| Formula | Symmetry | Theory | Remark | Total magnetic moment [μB/formula unit] |
|---|---|---|---|---|
| V$_{2}$MoSe$_{6}$ | P6$_{3}$/mmc | vdW-DF-cx | the magnetic order is undecided | 1.01 |
| NbV$_{2}$CrN$_{4}$ | Cmmm | GGA-PBEsol | another spin order may be lower | 1.28 |
| Ni$_{5}$Zn$_{3}$ | Cmmm | r²SCAN | - | 1.09 |
| Cs$_{2}$CoPd$_{3}$F$_{12}$ | P-1 | r2SCAN+U | - | 5.00 |
| CrNi$_{3}$Pd | P-1 | r²SCAN | - | 1.66 |
| Na2PtGe | P63/mmc | r2SCAN+rVV10 | - | 0.00 |
| HfNi$_{10}$ZnGa$_{8}$ | I4/m | r²SCAN | - | 0.00 |
| CaMo$_{3}$F$_{20}$ | P-1 | r2SCAN+U+rVV10 | - | 0.00 |